At the DFT (r2SCAN) level, HfZrFe [No. 12] shows a plasma frequency of 2.41 eV, a rms Fermi velocity of 2.45 ×10⁵ m/s, a resistivity times mean free path of 22.4 ×10⁻¹⁶ Ω m², a lowest plasma frequency of 1.84 eV, a highest plasma frequency of 3.12 eV and a resistivity times mean free path along best axis of 14.0 ×10⁻¹⁶ Ω m².

At the DFT (r2SCAN) level, Ba3In2Ga2 [Immm] shows a plasma frequency of 0.52 eV, a rms Fermi velocity of 1.71 ×10⁵ m/s, a resistivity times mean free path of 332 ×10⁻¹⁶ Ω m², a lowest plasma frequency of 0.38 eV, a highest plasma frequency of 0.63 eV and a resistivity times mean free path along best axis of 240 ×10⁻¹⁶ Ω m².